C18H10S2 in P21/c
functional: r2SCAN+rVV10
electron mass (at 4° from a): 1.9 m_e
electron mass (along b): 3.6 m_e
electron mass (at 4° from the normal to the ab plane): 16 m_e

thallium silver uranium selenide (Tl2Ag2USe4) in C2/m
functional: r2SCAN+rVV10
electron mass (at 14° from the normal to the ab plane): 2.8 m_e
electron mass (along b): 3.8 m_e
electron mass (at 14° from a): 6.0 m_e

CsAlP2Se3S4 in C2
functional: r2SCAN+rVV10
electron mass (at 8° from [101]): 0.33 m_e
electron mass (along b): 2.8 m_e
electron mass (at 22° from [10−1]): 3.7 m_e

In2S3 in I41/amd
functional: r2SCAN
electron mass (in the ab plane): 0.19 m_e
electron mass (along c): 0.22 m_e

Tl3La2HoS6 in C2/m
functional: r2SCAN+rVV10
electron mass (at 6° from the normal to the bc plane): 0.65 m_e
electron mass (along b): 0.97 m_e
electron mass (at 6° from c): 1.8 m_e

RbSnCl2F in P21/m
functional: r2SCAN+rVV10
electron mass (along b): 0.36 m_e
electron mass (at 17° from c): 0.96 m_e
electron mass (at 17° from the normal to the bc plane): 1.9 m_e

yttrium indium sulfide (YInS2) in R3m
functional: r2SCAN+rVV10
electron mass (in the ab plane): 0.56 m_e
electron mass (along c): 0.64 m_e

sodium calcium bismuth oxide (NaCaBiO3) in C2/c
functional: r2SCAN
electron mass (normal to the ab plane): 0.52 m_e
electron mass (along b): 0.90 m_e
electron mass (along a): 4.8 m_e

AgCrHfSe4 in Imma
functional: r2SCAN
electron mass (along b): 0.41 m_e
electron mass (along a): 0.84 m_e
electron mass (along c): 2.7 m_e

fransoletite (Ca3Be2(HPO4)2(PO4)2·4H2O)
functional: r2SCAN
electron mass (along a): 0.50 m_e
electron mass (along b): 0.53 m_e
electron mass (normal to the ab plane): 0.54 m_e

FrCmO2 in P63/mmc
functional: r2SCAN
electron mass (in the ab plane): 0.38 m_e
electron mass (along c): 0.80 m_e

barium calcium zinc phosphide (BaCaZnP2) in Cmc2_1
functional: r2SCAN+rVV10
electron mass (along a): 0.16 m_e
electron mass (along c): 0.70 m_e
electron mass (along b): 1.0 m_e

magnesium chromium oxide (MgCr3O9) in Cc
functional: r2SCAN+U
electron mass (along a): 4.6 m_e
electron mass (along b): 8.3 m_e

Cs3Al2Bi3 in P21/m
functional: r2SCAN+rVV10
electron mass (along b): 0.43 m_e
electron mass (at 6° from c): 0.53 m_e
electron mass (at 6° from the normal to the bc plane): 2.3 m_e

Y3AsTe3 in P63/m
functional: r2SCAN+rVV10
electron mass (in the ab plane): 6.6 m_e
electron mass (along c): 0.14 m_e

Ca2H3I in P-3m1
functional: r2SCAN
electron mass (in the ab plane): 1.1 m_e
electron mass (along c): 0.46 m_e

VO(SO4)·5H2O in Pmn21
functional: r2SCAN+U+rVV10
electron mass (along c): 34 m_e
electron mass (along a): 36 m_e

Ca2SiO4 (dicalcium silicate) in P2_1/m
functional: r2SCAN
electron mass (at 7° from [101]): 0.44 m_e
electron mass (across that direction): 0.51 m_e

magnesium manganese tungsten oxide (MgMnWO6) in P4_2nm
functional: r2SCAN+U
electron mass (in the ab plane): 1.1 m_e
electron mass (along c): 2.0 m_e

barium zinc hafnium sulfide (Ba6Zn6HfS14) in I4/mcm
functional: r2SCAN
electron mass (in the ab plane): 3.1 m_e
electron mass (along c): 0.75 m_e

TlCdBr2Cl in P4/mmm
functional: r2SCAN+rVV10
electron mass (in the ab plane): 0.22 m_e
electron mass (along c): 0.26 m_e

rubidium potassium cadmium bromide (Rb2KCdBr5) in I4/mcm
functional: r2SCAN+rVV10
electron mass (in the ab plane): 0.48 m_e
electron mass (along c): 0.44 m_e

Li2HfTiPt2Ga2 in P-4m2
functional: r2SCAN
electron mass (in the ab plane): 1.8 m_e
electron mass (along c): 1.1 m_e

NaYSn2Br8 in P2/m
functional: r2SCAN+rVV10
electron mass (along [101]): 0.25 m_e
electron mass (at 4° from [10−1]): 3.0 m_e
electron mass (along b): 6.0 m_e

W2O3(PO4)2 in Pnma
functional: r2SCAN
electron mass (along b): 1.4 m_e
electron mass (along a): 5.2 m_e
electron mass (along c): 8.6 m_e

radium copper neptunium sulfide (Ra2Cu2NpS5) in C2/m
functional: r2SCAN
electron mass (along b): 3.0 m_e
electron mass (at 19° from the normal to the ab plane): 21 m_e

CuP4Se3I in Cmce
functional: r2SCAN+rVV10
electron mass (along c): 1.1 m_e
electron mass (along a): 1.2 m_e
electron mass (along b): 4.2 m_e

NaY(NH2)4 in Cc
functional: r2SCAN
electron mass (along b): 0.43 m_e
electron mass (at 4° from [101]): 0.48 m_e
electron mass (at 7° from [10−1]): 0.52 m_e

potassium barium iridium oxide (KBa3IrO6) in R-3c
functional: r2SCAN
electron mass (in the ab plane): 14 m_e
electron mass (along c): 33 m_e

PbP2O6 in P2_1/c
functional: r2SCAN
electron mass (along b): 0.82 m_e
electron mass (normal to the bc plane): 1.0 m_e
electron mass (along c): 1.5 m_e

cesium gold iodide (Cs2AuI4) in P4/mmm
functional: r2SCAN+rVV10
electron mass (in the ab plane): 0.76 m_e
electron mass (along c): 19 m_e

Cs5AlH8 in I-4
functional: r2SCAN+rVV10
electron mass (in the ab plane): 2.1 m_e
electron mass (along c): 1.2 m_e